Computed values

Q: What does isotropic Eliashberg theory in r2SCAN give for MgNb6In2 [I4/mmm] (spin-orbit: if heavy)?
A: The superconducting transition temperature from isotropic Eliashberg theory is 5.0 K.

Q: What does isotropic Eliashberg theory in r2SCAN give for NbTi3N4 [P63/mmc]?
A: The superconducting transition temperature from isotropic Eliashberg theory is 17.0 K.